Compound; Symmetry; System; Method; Mean density of states in a window of roughly ±0.4 eV centred on E_F [states/eV per atom]
tetragonal MgNi₂P₂; I4/mmm; Al substitutional on Ni, 1 in every 10 substituted; r2SCAN+rVV10; 0.310